Simulation summary

Formula  Symmetry  System  measured  Functional  Result
CuIn4  P4/mmm  -  -  DFT-r2SCAN  atomisation energy per atom 2.72 eV per atom; DOS at the Fermi level 0.38 per eV per atom; bare electronic specific heat coefficient γ 4.50 mJ/(mol K²); mass density 7.28 g/cm^3
KLuO2  R-3m  -  -  DFT-r2SCAN  phonon entropy Sph(50 K) 7.6 J/(mol K); phonon entropy Sph(100 K) 28.0 J/(mol K); phonon entropy Sph(200 K) 68.4 J/(mol K); phonon entropy Sph(298 K) 100.4 J/(mol K); phonon entropy Sph(600 K) 164.4 J/(mol K); phonon entropy Sph(1000 K) 214.0 J/(mol K)
(100) LaRhPtAl2 surface  P4/nmm, no. 129  4.3 Å film  -  PBEsol+DMFT  Sommerfeld coefficient γ 6.610 mJ/(mol K²)
ZrPdAuIn  F-43m  -  -  PBEsol+DMFT  Sommerfeld coefficient γ 3.536 mJ/(mol K²)
zinc-blende SnGe  -  -  -  DFT-r2SCAN  phonon entropy Sph(50 K) 11.2 J/(mol K); phonon entropy Sph(100 K) 28.8 J/(mol K); phonon entropy Sph(200 K) 56.2 J/(mol K); phonon entropy Sph(298 K) 74.6 J/(mol K); phonon entropy Sph(600 K) 108.4 J/(mol K); phonon entropy Sph(1000 K) 133.8 J/(mol K)
MnUO4  Imma  -  -  r²SCAN+U  phonon entropy Sph(50 K) 10.8 J/(mol K); phonon entropy Sph(100 K) 36.0 J/(mol K); phonon entropy Sph(200 K) 90.6 J/(mol K); phonon entropy Sph(298 K) 135.6 J/(mol K); phonon entropy Sph(600 K) 228.6 J/(mol K); phonon entropy Sph(1000 K) 302.4 J/(mol K)
Ce4CIBr4  C2/m, no. 12  -  -  r²SCAN+U  E_above_hull 0.0 meV per atom; DOS at the Fermi level 0.30 per eV per atom; bare electronic specific heat coefficient γ 7.2 mJ/(mol K²); mass density 5.36 g/cm^3; total DOS at the Fermi energy calculated with SOC 0.30 per eV per atom
SmPt3Al9  R32, no. 155  -  -  PET-OMat, by thermodynamic integration  melting point predicted by a universal machine-learning interatomic potential 1342 K; uMLIP-predicted latent heat of melting 290 kJ/mol; volume change on fusion calculated with a universal interatomic potential 2.2 %
CoAg  R-3m, no. 166  at 2 GPa  -  PBEsol+DMFT  Sommerfeld coefficient γ 84.32 mJ/(mol K²)
LiFe6Ge6  P6/mmm  -  density = 7.21 g/cm³ (hexagonal, directly measured, not X-ray density)  DFT-r2SCAN  E_above_hull 0.0 meV per atom; atomisation energy per atom 4.16 eV per atom; DOS at the Fermi level 0.38 per eV per atom; bare electronic specific heat coefficient γ 11.7 mJ/(mol K²); mass density 7.30 g/cm^3
Rh2AgSn4  R-3m, no. 166  -  -  PBEsol+DMFT  Sommerfeld coefficient γ 7.021 mJ/(mol K²)
TiCu4Ag  F-43m, no. 216  -  -  DFT-r2SCAN  E_above_hull 42 meV per atom; atomisation energy per atom 3.89 eV per atom; DOS at the Fermi level 0.82 per eV per atom; bare electronic specific heat coefficient γ 11.64 mJ/(mol K²); mass density 8.62 g/cm^3
Nb12InGa3  Pmmm, no. 47  -  -  DFT-r2SCAN  E_above_hull 45 meV per atom; atomisation energy per atom 5.69 eV per atom; DOS at the Fermi level 1.37 per eV per atom; bare electronic specific heat coefficient γ 51.5 mJ/(mol K²); mass density 8.50 g/cm^3
Ir4PdGa5  P4/mmm  -  -  DFT-r2SCAN  E_above_hull 23 meV per atom; atomisation energy per atom 5.14 eV per atom; DOS at the Fermi level 0.21 per eV per atom; bare electronic specific heat coefficient γ 4.8 mJ/(mol K²); mass density 14.49 g/cm^3; ΔHf (incl. SOC) -0.439 eV per atom
Nb4MnPt5  P4/mmm, no. 123  -  -  DFT-r2SCAN  E_above_hull 3 meV per atom; atomisation energy per atom 6.45 eV per atom; DOS at the Fermi level 0.42 per eV per atom; bare electronic specific heat coefficient γ 9.9 mJ/(mol K²); mass density 14.67 g/cm^3; ΔHf (incl. SOC) -0.708 eV per atom
Ba2AlNbO6  Fm-3m, no. 225  -  -  DFT-PBEsol  direction-averaged CLTE at 300 K 8.798 ×10⁻⁶ K⁻¹; mean Gruneisen parameter ⟨γ⟩ (300 K) 1.753; CP(T = 300 K) 200.9 J/(mol K); standard entropy at 298.15 K 198.6 J/(mol K); relative permittivity εr (electronic contribution, averaged over directions) 4.943; directionally averaged long-wavelength refractive index 2.223